Computed values

BiCuNiO4 [Imma, no. 74] was studied in r²SCAN+U, where its modulus of the Ni atomic spin moment with SO coupling equals 1.69 μB.
Within r2SCAN meta-GGA, VCoIrZn [F-43m, no. 216] is found to have a modulus of the Co atomic spin moment with SO coupling of 1.60 μB.
Within r²SCAN+rVV10, Ce3Au3Sb4 [I-43d, no. 220] is found to have a modulus of the Ce atomic spin moment with SO coupling of 0.99 μB and a total spin magnetization with SOC of 0.99 μB per formula unit.
Within r²SCAN+rVV10, GdI [R-3m, no. 166] is found to have a modulus of the Gd atomic spin moment with SO coupling of 7.36 μB and a total spin magnetization with SOC of 7.93 μB per formula unit.
CoHfF6 [C2/m, no. 12] was studied in r²SCAN+U+rVV10, where its modulus of the Co atomic spin moment with SO coupling equals 2.63 μB.
Within r²SCAN+rVV10, Cs6OsP4 [P63mc, no. 186] is found to have a modulus of the Os atomic spin moment with SO coupling of 0.47 μB.
Within r2SCAN meta-GGA, ScCm(BO3)2 [R-3, no. 148] is found to have a Cm spin moment magnitude (with SOC) of 6.30 μB and a total spin magnetization with SOC of 6.83 μB per formula unit.
Tl2PbPaBr8 [P2/m] was studied in r²SCAN+rVV10, where its modulus of the Pa atomic spin moment with SO coupling equals 0.89 μB and its total spin magnetization with SOC equals 0.93 μB per formula unit.
MoCo2Ir [Cmcm, no. 63] was studied in r2SCAN meta-GGA, where its modulus of the Co atomic spin moment with SO coupling equals 1.35 μB.
Within r²SCAN+U, Sr2FeHfO6 [Fm-3m, no. 225] is found to have a modulus of the Fe atomic spin moment with SO coupling of 3.57 μB.
Within r2SCAN meta-GGA, TlRu(HF2)F4 [P1] is found to have a modulus of the Ru atomic spin moment with SO coupling of 1.10 μB.
FePtPaO6 [P-31c] was studied in r²SCAN+U, where its modulus of the Fe atomic spin moment with SO coupling equals 4.02 μB.
Within r²SCAN+rVV10, Ba3CmSe7 [Imm2] is found to have a Cm spin moment magnitude (with SOC) of 6.53 μB and a total spin magnetization with SOC of 5.89 μB per formula unit.
Within r2SCAN meta-GGA, Hf2V3Ga [R-3m, no. 166] is found to have a modulus of the V atomic spin moment with SO coupling of 1.24 μB and a total spin magnetization with SOC of 1.34 μB per formula unit.
Within r2SCAN meta-GGA, Co2Ni3Pt4 [C2/m] is found to have a modulus of the Co atomic spin moment with SO coupling of 2.16 μB, a modulus of the Pt atomic spin moment with SO coupling of 0.35 μB and a total spin magnetization with SOC of 7.97 μB per formula unit.
CrNi2Pt3 [Cmmm] was studied in r2SCAN meta-GGA, where its modulus of the Ni atomic spin moment with SO coupling equals 0.86 μB, its modulus of the Pt atomic spin moment with SO coupling equals 0.13 μB and its total spin magnetization with SOC equals 1.49 μB per formula unit.